Computed values

With DFT-r2SCAN, we obtain for LiYS2 (P-3m1) a conventional cell volume (4 atoms) of 83.28 Å³. Calculations on FeSbTe (Pmn21) with DFT-r2SCAN yield a conventional cell volume of 128.2 Å³ and a number of atoms in the cell of 6. Calculations on α2-trititanium aluminide with SevenNet-0 (machine-learned potential) yield a conventional cell volume of 132.9 Å³, a number of atoms in the cell of 8 and a volume per atom of 16.61 Å³. Calculations on ZnCd4Se5 (I-4) with DFT (LDA) yield a conventional cell volume of 531.1 Å³ and a number of formula units Z of 2.